Calculations on holes in Au3NbTe2Se2 (space group Cmm2) with r2SCAN with spin–orbit coupling (remark: The undoped crystal's own electrons and holes change the coefficient by 10 μV/K or more up to 10¹⁸ per cm³ at 900 K, and the second set's often at heavier doping and lower temperature too. Those values hang on the gap, and on giving electrons and holes the same relaxation time. r2SCAN usually makes a gap too narrow. HSE06 gives these bands a gap of 1.46 eV) yield a Seebeck coefficient at 900 K (doping 1e+18 per cm³) of 584 μV/K, a Seebeck coefficient at 900 K (doping 1e+19 per cm³) of 407 μV/K, a Seebeck coefficient at 900 K (doping 1e+20 per cm³) of 239 μV/K and a Seebeck coefficient at 900 K (doping 1e+21 per cm³) of 124 μV/K. Calculations on In2(SO4)3·5H2O (space group P-1) with DFT-HSE06 yield a calculated least direct gap of 6.33 eV and a calculated band gap with spin-orbit coupling of 6.33 eV. With DFT-r2SCAN, we obtain for SrPdPtAl5 (space group Imm2) an elastic constant (C44) of 45.4 GPa, an elastic constant (C55) of 50.5 GPa and an elastic constant (C66) of 64.7 GPa. Calculations on I substituting for Se (I_Se) in RhPSe (space group P213) with DD-RSH-CAM (remark: further charges may be stable) yield a transition level above valence band (+1/0) of 1.64 eV and a transition level below conduction band (+1/0) of 0.02 eV. Calculations on MgAgZn2 (space group P4mm) with DFT-r2SCAN yield an energy of formation of -0.07 eV/atom. Calculations on LaNi2GeP (space group I4mm) with DFT-r2SCAN yield a field gradient Vzz (La) of -1.06 ×10²¹ V/m², a field gradient's asymmetry (La) of 0.00, a quadrupole coupling size (La) of 5.29 MHz, a highest NQR line (La) of 1.13 MHz, a field gradient Vzz (Ni) of -1.14 ×10²¹ V/m² and a field gradient's asymmetry (Ni) of 0.92. Calculations on BaICl (space group Pnma) with r2SCAN+rVV10 yield a mean Bader basin volume (Ba) of 26.7 Å³, a mean Bader basin volume (I) of 46.3 Å³ and a mean Bader basin volume (Cl) of 29.9 Å³. With DFT-r2SCAN, we obtain for the (10-10) surface of HfTiP (space group P-62m) (outermost layer Hf, subsurface P) a work function of 3.91 eV. Calculations on Ti3Al4C6 (space group R-3m) with DFT-r2SCAN yield a mean Bader basin volume (Ti) of 8.2 Å³, a mean Bader basin volume (Al) of 4.1 Å³ and a mean Bader basin volume (C) of 16.6 Å³. With DFT-HSE06, we obtain for ScSe2 (space group C2/m) a calculated band gap of 1.94 eV. With DFT-HSE06, we obtain for Rb2PtAs (space group Cmcm) a sizes of the largest moments within atomic spheres (Pt) of 0.16 μB and a sizes of the largest moments within atomic spheres (As) of 0.12 μB. Calculations on F on O's site in BaAl4O7 (space group Pnma) (site 4c at 0.34 0.25 0.71) with r2SCAN with HSE06 band edges (remark: further charges may be stable) yield a transition level above valence band (+1/-1) of 5.35 eV and a transition level below conduction band (+1/-1) of 0.68 eV. With DFT-r2SCAN, we obtain for YIr6B5 (space group C2/m) a mean Bader basin volume (Y) of 14.0 Å³, a mean Bader basin volume (Ir) of 17.5 Å³ and a mean Bader basin volume (B) of 6.9 Å³. Calculations on Ti2VPd12 (space group I4/m) with DFT-PBEsol yield a density of states within about 0.4 eV of the Fermi level of 0.946 states/eV per atom, a spin polarisation near the Fermi level of 5.12 % and a largest spin moment on one atom of 1.064 μB. With r2SCAN+rVV10 and r2SCAN, we obtain for As2Se2S (space group C2/m) a mean longitudinal polar phonon of 23 meV. Calculations on Hf2SbSe2 (space group R-3m) with r2SCAN+rVV10 yield a mean Bader basin volume (Hf) of 14.5 Å³, a mean Bader basin volume (Sb) of 30.9 Å³ and a mean Bader basin volume (Se) of 32.3 Å³. With PBE0, we obtain for an O vacancy adjacent to Ga substituting for Ge (V_O–Ga_Ge) in rutile GeO2 (space group P42/mnm) a transition level above valence band (+1/-1) of 3.39 eV. With r2SCAN+U, we obtain for MgTi(BO3)2 (space group R-3) (temperature: 300) a lattice thermal conductivity along c at 300 K by the Boltzmann equation in r2SCAN+U of 10.21 W/(m K). Calculations on holes in ErAl3(BO3)4 (space group R32) with DFT-HSE06 (remark: The holes are so heavy that they may hop rather than move in bands, which the calculation assumes) yield a highest power factor over relaxation time (300 K) of 3.5 ×10¹⁰ W/(m K² s), a highest power factor over relaxation time (600 K) of 7.3 ×10¹⁰ W/(m K² s) and a highest power factor over relaxation time (900 K) of 12 ×10¹⁰ W/(m K² s). With DFT-r2SCAN, we obtain for LiSc2TaO6 (space group Pmn21) a shear modulus of 76 GPa and a Young's modulus of 196 GPa. Calculations on SrGeSe2 (space group Pmc21) with r2SCAN and r2SCAN+rVV10 yield an electronic permittivity of 9.65, an ionic permittivity of 12.7, a refractive index of 3.11, a birefringence of 0.823, a reflectance below the gap of 0.263 and an electronic polarisability of 18.3 Å³ per formula unit. With DFT-r2SCAN, we obtain for W dopant on the interfacial Ti site of the TiSi(111)/Si(001) contact (incorporated dose: 1.12x10^14 at/cm2) (remark: an idealized interface; this method failed its lab check) an electron barrier of 0.33 eV and a hole barrier of 0.45 eV. Calculations on Ti4AuGaN2 (space group P-6m2) with DFT-r2SCAN yield a quadrupole coupling size (N) of 0.036 MHz and a highest NQR line (N) of 0.027 MHz. Calculations on Sn2(PO4)Cl (space group Ama2) with DFT-r2SCAN yield a shear modulus of 20.3 GPa, a Young's modulus of 50.9 GPa, a Poisson ratio of 0.25, a density of 4.28 g/cm³, a hydrostatic bulk modulus of 31.2 GPa and a universal anisotropy index of 0.71.